Simulation summary

When intermetallic NiCuAl2 [R3m, No. 160] is calculated with optB86b-vdW, the D(E) averaged from about 0.2 eV below to about 0.2 eV above EF is 0.357 states/eV per atom.
When intermetallic ZrNb3Mn8 [Cm, No. 8] is calculated with r2SCAN meta-GGA, the Vzz(Zr) is -2.26 ×10²¹ V/m², the Zr-site field-gradient asymmetry parameter is 0.10, the magnitude of e²qQ/h at the Zr site is 9.61 MHz and the highest NQR transition frequency for Zr is 2.88 MHz.